First-principles data

With r2SCAN, we obtain for monoclinic Y2CoNi in No. 11 a net magnetization of 0.00 μ_B/atom.
With r2SCAN, we obtain for tetragonal CoNi2 in No. 139 an occupation n_3d per Co atom of 7.7, an occupied Co 3d band center relative to the Fermi level of -2.99 eV, an occupation n_3d per Ni atom of 8.8 and an occupied Ni 3d band center relative to the Fermi level of -2.35 eV.
Calculations on orthorhombic CsCdPdF5 in No. 74 with r2SCAN yield an energy above the hull (EAH) of 20 meV atom⁻¹, an E_coh per atom of 3.54 eV atom⁻¹ and a density ρ of 5.19 g/cm³.
Calculations on hexagonal BaAgAs in No. 194 (T/K = 300) with r2SCAN+rVV10 yield a lattice thermal conductivity along the a axis within a single 100 nm grain of 2.6 W/(m·K), a lattice thermal conductivity κ_L of an individual 100 nm crystallite along the b axis of 2.6 W/(m·K) and a lattice thermal conductivity along the c axis within a single 100 nm grain of 2.0 W/(m·K).